Calculated properties

Br6CrIr (space group C2, monoclinic), 193Ir Mössbauer spectrum | r2SCAN+rVV10 | isomer shift against Ir metal (Ir) -1.87 mm/s
CaIrLaO6 (space group P-31c, trigonal), 193Ir Mössbauer spectrum | r2SCAN meta-GGA | isomer shift against Ir metal (Ir) 1.62 mm/s
In4IrRh (space group P4/mmm, tetragonal), 193Ir Mössbauer spectrum | r2SCAN meta-GGA | isomer shift against Ir metal (Ir) -1.13 mm/s
Al3Ir2NiTi3 (space group P-62m, hexagonal), 193Ir Mössbauer spectrum | r2SCAN meta-GGA | isomer shift against Ir metal (Ir) 1.48 mm/s
IrLaSn5 (space group P4/mmm, tetragonal), 193Ir Mössbauer spectrum | r2SCAN meta-GGA | isomer shift against Ir metal (Ir) -0.93 mm/s
CuIrRhTa (space group F-43m, cubic), 193Ir Mössbauer spectrum | r2SCAN meta-GGA | isomer shift against Ir metal (Ir) 0.49 mm/s | quadrupole splitting (Ir) 0.00 mm/s